DFT results

Crystal; Symmetry; System; Method; Result; experiment
La3(TeO6)(BO3); P63; at 300 K; r²SCAN; "median heat-carrier MFP 31 nm; median group velocity of heat-carrying phonons 2.6 km s⁻¹; median τ of heat-carrying phonons 11 ps"; -
rhombohedral Sr2PtAl; R3m, No. 160; +2% [11-20] uniaxial strain, lateral dimensions fixed; HSE; calculated VBM–CBM gap 0.00 eV; -
monoclinic SrAcGaS4; P2_1/m, No. 11; -; r2SCAN+rVV10; "number of 4s electrons per gallium atom in filled states 0.9; normalized first moment of the occupied Ga 4s projected density of states about the VBM -8.00 eV; number of 4p electrons per gallium atom in filled states 1.8; number of 6d electrons per actinium atom in filled states 1.7; number of 5f electrons per actinium atom in filled states 0.5; normalized first moment of the occupied Ac 5f projected density of states about the VBM -3.09 eV"; -
trigonal Ta3SeCl7; P3m1, No. 156; -; r2SCAN+rVV10; "stacking period per layer in the parent crystal 6.28 angstrom; closest interlayer contact distance 3.43 angstrom"; -
cubic BaLa2O4; Fd-3m, No. 227; hole transport; r2SCAN+SOC; "thermoelectric power at 600 K and a carrier density of 1e+18 cm⁻³ 790 uV/K; thermoelectric power at 600 K and a carrier density of 1e+19 cm⁻³ 591 uV/K; thermoelectric power at 600 K and a carrier density of 1e+20 cm⁻³ 394 uV/K; thermoelectric power at 600 K and a carrier density of 1e+21 cm⁻³ 202 uV/K"; -
tetragonal AgAlSe2; P4_2/m, No. 84; T = 300 K; r2SCAN+rVV10; "median group velocity of heat-carrying phonons along the direction of highest thermal conductivity 2.5 km s⁻¹; median lifetime of phonons carrying heat along the best-conducting direction 4.6 ps"; -
tetragonal Sr2ZrPd3As4; P-4m2, No. 115; -; r²SCAN; "C11 130 GPa; C12 55.2 GPa; C13 69.3 GPa; C33 128 GPa; C44 29.7 GPa; C66 28.9 GPa"; -
rhombohedral Pd3Se2; R32, No. 155; pressure: 10 GPa; GGA-PBEsol; lowest q = 0 optical phonon frequency ν_opt (minus sign if imaginary) 133.5 cm-1; -
monoclinic RbCuTe3; C2/c, No. 15; (001) face, d_slab = 3.8 Å; GGA-PBEsol; surface ionisation energy 4.75 eV; -
stannite Cu2MnSnS4; I-42m; -; LDA; calculated VBM–CBM gap 0.00 eV; band gap = 1.59 eV (stannite, direct)
Ho2HgO4; C2/m; -; r²SCAN; "O a-axis RMS displacement at 298 K 0.079 angstrom; O rms displacement from equilibrium along b, ⟨u_b²⟩^(1/2), at 298 K 0.084 angstrom; square root of the c-axis mean-square displacement (MSD) of O at 298 K 0.080 angstrom"; -
tetragonal YFe2B2; I4/mmm, No. 139; (101) face, top layer B, then Fe; r²SCAN; work function 4.62 eV; -